Calculated properties

Compound & Symmetry & Method & per-atom electron population of the occupied Tl(6s) states & Centroid of the occupied Tl 6s PDOS (E_VBM = 0) [eV] & per-atom electron population of the occupied Tl(6p) states & per-atom electron population of the occupied Y(4d) states & per-atom electron population of the occupied Br(4p) states & Centroid of the occupied Br 4p PDOS (E_VBM = 0) [eV] \\
\hline
Tl5YBr8 & P1 & r2SCAN+rVV10 & 1.9 & -3.65 & 0.8 & 1.6 & 5.4 & -1.93 \\